Calculated properties

We ran r2SCAN+rVV10 on the 119Sn Mössbauer spectrum of InSn4As5 (R3m) and found that its mean isomer shift against CaSnO3 or SnO2 is 2.35 mm/s.

We ran r2SCAN on TaMo2N4 (Pmma) and found that its formation energy is -0.75 eV/atom.

When RbCdGeAs2 (P-1) is calculated with r2SCAN+rVV10, the formation energy is -0.40 eV/atom.

We ran r2SCAN+rVV10 on HPbSeCl (C2/m) ((001) plane strained biaxially by +3%) and found that its lattice constant a is 11.39 Å, its lattice constant b is 4.412 Å, its lattice constant c is 8.678 Å, its density is 5.430 g/cm³, its mean distance to the nearest neighbour is 2.116 Å and its shortest distance from Pb to its first shell of neighbours is 2.763 Å.

When LiBa4MnWTeO12 (Cm) is calculated with r2SCAN+U, the formation energy is -2.59 eV/atom.

We ran PBEsol on V4Pd (I4/mmm) and found that its bulk modulus is 205 GPa.

When a (201) slab of AgSbTe (Pnma) is calculated with r2SCAN, the work function is 4.46 eV.

We ran HSE06 on the H_i defect in BaCu2SnS4 (P3121) and found that its transition level above valence band (+1/-1) is 1.01 eV and its transition level below conduction band (+1/-1) is 0.59 eV.

When the (110) surface of PbSnTe2 (P4/mmm) (ending in PbSnTe2 over PbSnTe2) is calculated with r2SCAN+rVV10, the surface energy is 0.33 J/m2.

We ran Boltzmann equation in the hybrid HSE06 on Sc10O6Se9 (C2/m) (temperature: 300) and found that its mean lattice thermal conductivity at 300 K by the Boltzmann equation in HSE06 is 3.49 W/(m K), its lattice thermal conductivity in its worst direction at 300 K by the Boltzmann equation in HSE06 is 2.97 W/(m K), its ratio of the best direction's lattice thermal conductivity to the worst's at 300 K by the Boltzmann equation in HSE06 is 1.33, its mean width of the phonons, as a share of their frequency, at 300 K by the Boltzmann equation in HSE06 is 2.46 % and its share of the lattice thermal conductivity that is tunnelling between modes at 300 K by the Boltzmann equation in HSE06 is 11.89 %.

When RaPdBr6 (R-3m) is calculated with HLE17 (remark: doubtful: the gap is so narrow that the bands may be inverted), the hole mass (harmonic mean over directions) is 1.659 m_e.

We ran r2SCAN+rVV10 and r2SCAN on C8H6CdClN3O3S (P21) (remark: signs depend on the cell's orientation) and found that its piezoelectric stress coefficient (e34) is 0.01 C/m² and its piezoelectric stress coefficient (e36) is 0.02 C/m².

We ran r2SCAN on a-Se-Ge-Sn (36 at.% Ge and 9 at.% Sn, balance Se) (remark: a learned potential made the glass) and found that its static dielectric constant is 19.9.

When Ba3CaY3Te8 (R-3m) is calculated with r2SCAN+rVV10, the plasma frequency is 2.12 eV, the rms Fermi velocity is 5.11 ×10⁵ m/s, the resistivity times mean free path is 56.2 ×10⁻¹⁶ Ω m², the lowest plasma frequency is 2.06 eV, the highest plasma frequency is 2.15 eV and the resistivity times mean free path along best axis is 54.9 ×10⁻¹⁶ Ω m².

We ran r2SCAN+D3(BJ) on Ru3WO8 (Immm) and found that its density of states within about 0.4 eV of the Fermi level is 0.441 states/eV per atom.

When MgW2N4 (R-3m) is calculated with r2SCAN, the density is 11.06 g/cm³, the energy above competing phases is 42 meV/atom and the cohesive energy is 6.03 eV/atom.

We ran PBEsol on LiHg2BSe4 (I-4) (+1.5% biaxial strain in the (001) plane) and found that its lowest optical phonon at the zone centre (negative if imaginary) is 28.05 cm⁻¹.

We ran r2SCAN on NbMnRuIr (F-43m) (+0.5% biaxial strain in the (111) plane) and found that its net magnetic moment is 1.22 μB/atom.

We ran HSE06 on Sr2CdS3 (Immm) and found that its theoretical smallest direct gap is 3.057 eV.

When C on N's site next to S on N's site in wurtzite GaN (P63mc) is calculated with HSE06, the binding energy (positive if they attract) (Fermi level at mid-gap) is 0.48 eV, the binding energy (positive if they attract) (Fermi level at the conduction band's bottom) is 0.48 eV and the binding energy (positive if they attract) (between neutral defects) is 2.89 eV.

We ran r2SCAN+rVV10 on CaCdO2 (R-3m) and found that its density is 5.81 g/cm³, its energy above competing phases is 0 meV/atom and its cohesive energy is 4.62 eV/atom.

We ran SevenNet-0 (machine-learned potential) on W3Rh (Pm-3n) and found that its lowest optical phonon at the zone centre (negative if imaginary) is 76.27 cm⁻¹.

We ran r2SCAN+SOC on Bi2S6O21 (P-1) and found that its valence spin splitting is 0.00 meV, its valence spin splitting coefficient α is 0.00 eV Å, its conduction spin splitting is 0.00 meV and its conduction spin splitting coefficient α is 0.00 eV Å.

When Ba2InAl (Imm2) is calculated with r2SCAN, the bulk modulus is 28 GPa.